Simulation summary

| Compound | Space group | Method | Result |
|---|---|---|---|
| L12 Cu3Al | - | PBEsol | volume of the conventional unit cell 48.06 Å³; number of formula units Z 1; volume per atom 12.02 Å³ |
| Cs2ScPuBr6 | Fm-3m | r2SCAN+rVV10 | volume of the conventional unit cell (Z = 4) 1419 Å³; volume per atom 35.47 Å³ |
| SnZn2Te4 | P-42m, tetragonal | PBEsol+U | conventional cell volume (7 atoms) 215.3 Å³; volume per atom 30.76 Å³ |
| 2H-WSSe | - | PBE+D3(BJ) | conventional cell volume (Z = 2) 111.1 Å³ |
| V3BiLa2O12 | C2/c, monoclinic | r2SCAN | unit cell volume 951.8 Å³; number of atoms in the cell 72 |
| Pb3SnSSe2Te | Pmm2, orthorhombic | PBEsol | conventional cell volume (8 atoms) 227.6 Å³ |
| SnHgAg2S2Se2 | Fmm2, orthorhombic | PET-OMat-S (machine-learned potential) | unit-cell volume 870.1 Å³; number of atoms in the cell 32; volume per atom 27.19 Å³ |
| Ni4Cr | I4/m, tetragonal | LDA | volume of the conventional unit cell (Z = 2) 100.9 Å³; volume per atom 10.09 Å³ |
| Si2GeO6 | C2, monoclinic | rigid-ion Morse (force field) | volume of the conventional unit cell 247.4 Å³; number of atoms in the cell 18 |
| Ba3RbO2 | P2_1/m, monoclinic | r2SCAN | unit cell volume 645.1 Å³; number of atoms in the cell 12 |
| InGa2P2As | Imm2, orthorhombic | r2SCAN | volume of the unit cell (Z = 2) 273.0 Å³ |
| In4TeSeS2 | R3m, rhombohedral | HSE06+D3(BJ) | volume of the conventional unit cell (hexagonal axes) 672.6 Å³; number of atoms in the cell 24 |